r2SCAN meta-GGA predicts that Mg₂CuGa (No. 11) has a unscreened plasma energy of free electrons of 6.38 eV, a least unscreened plasma energy over polarisations of 5.42 eV, a lowest plasmon of 12.99 eV, a plasmonic quality −ε1/ε2 at 633 nm of 0.46, a sunlight absorbed by an opaque piece of 27 % and a daylight through a 10 nm film of 16 %.
r2SCAN+rVV10 predicts that YZrSe₃ (No. 5) has an elastic constant (C46) of 11.5 GPa.
r2SCAN meta-GGA predicts that Li₅RhO₄ (No. 10) has a field gradient Vzz (Rh) of -7.77 ×10²¹ V/m² and a field gradient's asymmetry (Rh) of 0.08.
mBEEF gives InAuSb₂ (No. 65) a calculated band gap of 0.00 eV.